DFT results

1. Sc2Fe9Ga in P4/mmm, #123: LDA (remark: another spin order may be lower) total spin moment 18.63 μB/formula unit
2. Co4Sn5 in P4/mmm, #123: r²SCAN (remark: the magnetic order is undecided) total spin moment 0.00 μB/formula unit